Calculated properties

| Formula | Symmetry | Method | Result |
|---|---|---|---|
| Mo₂TiV | F4̄3m, no. 216 | DFT-HSE06 | conventional cell volume 238.2 Å³; number of formula units Z 4 |
| GeNO₂Sc | Imma, no. 74 | DFT-PBEsol | unit cell volume 200.6 Å³; number of atoms in the cell 20; volume per atom 10.03 Å³ |
| silver tantalate | Pnma, no. 62 | DFT-r2SCAN | unit-cell volume 242.4 Å³; number of atoms in the cell 20 |
| Ba₂GaMg₃ | R3̄m, no. 166 | mBEEF | volume of the conventional unit cell (hexagonal axes) 556.0 Å³; number of atoms in the cell 18; volume per atom 30.89 Å³ |